Simulation summary

Cu2TiTe3 in C2/m, F on Te's site, site 4i at 0.42 0 0.64, in the growth that favours it most
functional: r²SCAN with HSE06 band edges
remark: further charges may be stable
charge-state +1 formation energy (EF at the VB maximum): 1.51 eV
charge-state 0 formation energy (EF at the VB maximum): 1.65 eV

indium antimonate (InSbO4) in P21/c, Mg substitutional on In, at the defect's most favorable μ limit
functional: r²SCAN with HSE06 band edges
remark: further charges may be stable
charge-state +1 formation energy (EF at the VB maximum): 2.43 eV
charge-state 0 formation energy (EF at the VB maximum): 1.88 eV
charge-state -1 formation energy (EF at the VB maximum): 2.85 eV